trigonal SrThCu$_2$Si$_2$ (P$\bar{3}$m1) by r²SCAN => unit-cell volume (6 atoms) 128.5 Å³
Sr2NbO4 (I4/mmm) by r²SCAN => unit cell volume (14 atoms) 204.4 Å³, volume per atom 14.60 Å³
trigonal CdMnSe$_2$ (P3m1) by PBEsol (remark: not the ground state) => volume of the unit cell (Z = 1) 105.5 Å³
trigonal La$_3$YO$_6$ (P3m1) by PBE => volume of the conventional unit cell (10 atoms) 159.1 Å³, volume per atom 15.91 Å³
tetragonal CaCu$_4$Zn$_2$ (I4/mmm) by PBEsol => unit cell volume (14 atoms) 202.1 Å³
Lu (P63/mmc) by PBEsol => cell volume V (2 atoms) 54.91 Å³
NaMnF4 (I41md) by r²SCAN => conventional cell volume 312.7 Å³, number of formula units Z 4
Li6MgF8 (Fm-3m) by PBE => unit cell volume 585.3 Å³, number of formula units Z 4, volume per atom 9.755 Å³